DFT results

At the r2SCAN+rVV10 level, RbNa$_{2}$InBr$_{4}$ (P2/m) shows an electron density-of-states effective mass of 1.1 m₀, a N$_{c}$ at 300 K of 2.9e+19 cm⁻³, an energy separation to the next conduction band of 0.70 eV, a hole effective mass m$_{h}$* of 1.3 m₀, a valence-band density-of-states effective mass of 2.8 m₀ and a hole effective density of states (Nv) at 300 K of 1.2e+20 cm⁻³.
According to r2SCAN+rVV10, Cs$_{2}$CuBr$_{3}$ (C2/c) has an energy above hull (E$_{hull}$) of 17 meV per atom, an energy of cohesion of 3.17 eV/atom and a mass density of 4.40 g/cm3.
At the r2SCAN+rVV10 level, Rb$_{2}$Y$_{2}$SnS$_{6}$ (C2/m) shows an energy above hull (E$_{hull}$) of 25 meV per atom, an energy of cohesion of 4.64 eV/atom, a mass density of 3.53 g/cm3 and a heat of formation with spin-orbit effects included of -1.703 eV/atom.
At the r2SCAN+rVV10 level, CsRb$_{2}$TlBr$_{4}$ (P2/m) shows an energy above hull (E$_{hull}$) of 31 meV per atom, an energy of cohesion of 3.05 eV/atom, a mass density of 4.22 g/cm3 and a heat of formation with spin-orbit effects included of -1.691 eV/atom.
According to PET-OMat-S (machine-learned potential), Ti$_{3}$Mn (Immm) has an atomic volume of 15.2 Å³ per atom.
According to r2SCAN, Zn$_{7}$Pd(O$_{2}$)$_{8}$ (R-3) has a calculated VBM–CBM gap of 1.59 eV.
At the HSE06+SOC level, hole carriers in SrLaAgTe$_{2}$S (Cmcm) shows a Seebeck coefficient α for a doping density of 1e+18/cm³ at 600 K of 540 μV K⁻¹, a Seebeck coefficient α for a doping density of 1e+19/cm³ at 600 K of 346 μV K⁻¹, a Seebeck coefficient α for a doping density of 1e+20/cm³ at 600 K of 177 μV K⁻¹ and a Seebeck coefficient α for a doping density of 1e+21/cm³ at 600 K of 62 μV K⁻¹.
According to r2SCAN+rVV10, Bi2GaSnTe6 (C2/m) has a net spin moment of 0.00 Bohr magnetons per atom.
According to r2SCAN+rVV10, face-centered cubic gold(110) covered by tetragonal pentamolybdenum trisilicide (110) has a work per unit area to separate the interface into two free surfaces of 3.21 J m-2, a shortest nearest-neighbor distance across the interface of 2.50 Å and a ΔΦ (Mo$_{5}$Si$_{3}$ relative to Au) of -0.655 eV.
At the r2SCAN level, Zr2NiPt (Amm2) shows a DOS at the Fermi level of 0.46 per eV per atom.
At the r2SCAN level, Sr$_{3}$IrO$_{6}$ (R-3) shows an averaged Sr self-IFC of 130 N/m, an averaged Ir self-IFC of 701 N/m and an averaged O self-IFC of 174 N/m.
At the PBEsol level, CaCd$_{2}$Ga$_{2}$N$_{4}$ (Cm) (remark: doubtful: the gap is so narrow that the bands may be inverted) shows an electron band mass of 0.10 m₀.